Computed values

1. Ru₃W (P6̄m2), Ru 3d, reference: ruthenium, in space group 194: r2SCAN binding energy from the Fermi level 279.81 eV, binding energy shift -0.19 eV, initial state part of the shift -0.19 eV, screening part of the shift 0.01 eV
2. NaRb₂PBr₆ (Fm3̄m): r2SCAN+rVV10 volume 31.1 Å³ per atom